Simulation summary

| crystal | symmetry | method | ΔE_f [eV atom⁻¹] |
|---|---|---|---|
| monoclinic AgBa6In3 | P2_1/m | r²SCAN | -0.39 |
| monoclinic Ag3Ga5In2 | C2/c | r²SCAN | 0.06 |
| Ba3Au2Ga4 | C2/m | r²SCAN | -0.63 |
| orthorhombic BZr2 | Cmcm | r²SCAN | -0.46 |
| tetragonal Os4TaTi5 | P4/mmm | r²SCAN | -0.64 |
| monoclinic CoF4Li2 | C2/m | r²SCAN+U | -2.81 |
| hexagonal LiBrO4·3H2O | P6_3mc | r²SCAN+rVV10 | -0.82 |
| monoclinic Fe3Mn2 | C2/c | r²SCAN | 0.17 |